Computed values

Within DFT (r2SCAN), Zr3Ni2Ru (space group P4/mmm) is found to have an imaginary part of the interband dielectric function at 0.5 eV of 83, an imaginary part of the interband dielectric function at 0.75 eV of 45, an imaginary part of the interband dielectric function at 1 eV of 34, an imaginary part of the interband dielectric function at 1.25 eV of 28, an imaginary part of the interband dielectric function at 1.5 eV of 24 and an imaginary part of the interband dielectric function at 2 eV of 15.
Within DFT (r2SCAN), SrPd4Zn6 (space group P-6m2) is found to have an imaginary part of the interband dielectric function at 3 eV of 6.1 and an imaginary part of the interband dielectric function at 5 eV of 4.0.